La₃Al₂Si₃ (lanthanum aluminum silicide) in Cmcm, #63; r²SCAN; cell volume V (32 atoms) 772.5 Å³; volume per atom 24.14 Å³
NbPt₂Al intermetallic in Fm-3m, #225; r²SCAN; cell volume V (Z = 4) 255.5 Å³; volume per atom 15.97 Å³
TaSi₄C₅ in R3m, #160; PET-OMat-S (machine-learned potential); cell volume V (hexagonal axes, 30 atoms) 337.2 Å³; volume per atom 11.24 Å³
α′-Ag₃In in Pm-3m, #221; WC; cell volume V 71.42 Å³; number of formula units Z 1
WMoC (tungsten molybdenum carbide) in P-3m1, #164; r²SCAN; cell volume V 75.02 Å³; number of atoms in the cell 6
La₂RuSn₂ intermetallic in C2/m, #12; r²SCAN; cell volume V 545.2 Å³; number of formula units Z 4; volume per atom 27.26 Å³
Z-phase TaCrN in P4/nmm; GGA-PBEsol; cell volume V (Z = 2) 65.27 Å³
NaCa₃Ta₄N₈ (sodium calcium tantalum nitride) in R-3m, #166; GGA-PBEsol; cell volume V (hexagonal axes, 48 atoms) 564.6 Å³; volume per atom 11.76 Å³